First-principles data

compound & space group & method & energy above the ground-state hull [meV atom⁻¹] & E_coh [eV per atom] & density of states at the Fermi level [per eV per atom] & band value of the electronic specific heat coefficient [mJ/(mol K²)] & ρ [g/cm3] & ΔH_f (incl. SOC) [eV per atom] \\
\hline
PtTa2Te7 & C2/m, no. 12 & r²SCAN+rVV10 & 8 & 4.43 & 0.15 & 3.6 & 8.69 & -0.381 \\